Simulation summary

HfO₂ (space group Pca2₁), Sr on the Hf site next to Sc on the Hf site (Sr_Hf–Sc_Hf) | HSE06 (remark: the host may rearrange around Sc_Hf–Sr_Hf(+2); the host may rearrange around Sc_Hf(+1); the host may rearrange around Sr_Hf(+2)) | binding energy (positive if they attract) (Fermi level at the host's own trapped hole's level): 0.31 eV
cubic GaSb, Si on the Sb site next to antisite Ga on the Sb sublattice (Si_Sb–Ga_Sb) | HSE06 | binding energy (positive if they attract) (Fermi level at mid-gap): -0.41 eV | binding energy (positive if they attract) (Fermi level at the conduction band's bottom): -0.45 eV
HfZrO4 (space group Pc), Al on Zr's site next to Ta on Hf's site, an ordered alloy | HSE06 (remark: some electrons of Al_Zr–Ta_Hf(-5) may be the host's own; Al_Zr–Ta_Hf(-5) may not be converged; some electrons of Ta_Hf(-4) may be the host's own) | binding energy (positive if they attract) (Fermi level at the conduction band's bottom): -0.23 eV
bixbyite Sc₂O₃, Si on the Sc site next to N on the O site (Si_Sc–N_O) | HSE06 (remark: N_O–Si_Sc(+6) may not be converged; the host may rearrange around N_O–Si_Sc(+6)) | binding energy (positive if they attract) (Fermi level at the host's own trapped hole's level): 0.98 eV
diamond cubic Si (space group Fd3̄m), Sb substitutional next to a P substitutional (Sb_Si–P_Si) | r2SCAN | binding energy (positive if they attract) (P_Si(+1) + Sb_Si(+1) → P_Si–Sb_Si(+2)): -0.56 eV
bixbyite In₂O₃, O interstitial next to Sn on the In site (Oᵢ–Sn_In) | HSE06 | binding energy (positive if they attract) (Sn_In(+1) + O_i(0) → Sn_In–O_i(+1)): 0.07 eV | binding energy (positive if they attract) (Sn_In(+1) + O_i(-2) → Sn_In–O_i(-1)): 0.88 eV
Si₂N₂O (space group Cmc2₁), Si-site vacancy next to antisite O on the N sublattice (V_Si–O_N) | PBE0 (remark: O_N–v_Si can rearrange into a lower defect; the host may rearrange around v_Si(-2); v_Si can rearrange into a lower defect) | binding energy (positive if they attract) (O_N(+1) + v_Si(-2) → O_N–v_Si(-1)): 3.73 eV
HfSiO₄ (space group I4₁/amd), La on the Hf site next to Al on the Si site (La_Hf–Al_Si) | PBE0 (remark: Al_Si–La_Hf can rearrange into a lower defect) | binding energy (positive if they attract) (Al_Si(0) + La_Hf(-1) → Al_Si–La_Hf(-1)): 0.07 eV